Computed values

r2SCAN run on cobalt zinc boride Co2ZnB2 [Cmmm, orthorhombic] finished: mass per unit volume = 7.57 g/cc, E_hull (compound itself excluded from the hull) = 84 meV/atom, cohesive energy Ec = 4.81 eV/atom, total density of states (TDOS) at EF = 0.38 per eV per atom
r²SCAN+rVV10 run on amorphous GeSbTe (atomic ratio Ge:Sb:Te = 23:47:30) (remark: a learned potential made the glass) finished: dens. = 5.83 g/cc
r²SCAN+rVV10 run on amorphous Al–Si–O–N (27.9 at.% Al, 13.1 at.% Si, 40.7 at.% O and 18.3 at.% N) (remark: a learned potential made the glass) finished: dens. = 3.04 g/cc
r²SCAN+rVV10 run on PdSb4O6 [Fd-3m, cubic] finished: mass per unit volume = 6.66 g/cc, cohesive energy Ec = 4.29 eV/atom
r2SCAN run on scandium nitride Sc6N5 [C2/m, monoclinic] finished: mass per unit volume = 4.09 g/cc, E_hull (compound itself excluded from the hull) = -18 meV/atom, cohesive energy Ec = 6.38 eV/atom, total density of states (TDOS) at EF = 0.20 per eV per atom
r²SCAN+rVV10 run on hafnium zinc nitride Hf2ZnN [Cmcm, orthorhombic] finished: mass per unit volume = 12.23 g/cc, E_hull (compound itself excluded from the hull) = 43 meV/atom, cohesive energy Ec = 6.10 eV/atom, total density of states (TDOS) at EF = 0.40 per eV per atom
r2SCAN run on CsBC2F8 [P2_1/m, monoclinic] finished: mass per unit volume = 2.95 g/cc
r²SCAN+rVV10 run on amorphous Al–Zr–O (21.4 at.% Al, 15.5 at.% Zr and 63.1 at.% O) (remark: a learned potential made the glass) finished: mass density ρm = 4.352 g/cc, Young's modulus = 148.091 GPa, mean coordination of the cations = 5.485, bond length (mean) = 1.977 Å, formation energy = -3.412 eV/atom
r2SCAN run on ordered HfGe0.4Si0.6O4 [I4_1/amd, tetragonal] finished: mass per unit volume = 7.18 g/cc, E_hull (compound itself excluded from the hull) = 16 meV/atom, cohesive energy Ec = 6.87 eV/atom
r2SCAN run on MoSBr [F-43m, cubic] finished: mass per unit volume = 5.48 g/cc, E_hull (compound itself excluded from the hull) = -24 meV/atom, cohesive energy Ec = 4.23 eV/atom
r2SCAN run on potassium iridium selenide KIrSe2 [R3m, rhombohedral] finished: mass per unit volume = 7.003 g/cc, average nearest-neighbour interatomic distance = 2.705 Å, lattice parameter a = 3.862 Å, c lattice constant = 21.44 Å, mean distance between the iridium site and the 6 closest atoms = 2.533 Å
r2SCAN run on Ga3Se2 [R-3m] finished: mass per unit volume = 5.790 g/cc, average nearest-neighbour interatomic distance = 2.698 Å, lattice parameter a = 3.842 Å, c lattice constant = 24.71 Å, mean distance between the gallium site and the 6 closest atoms = 2.777 Å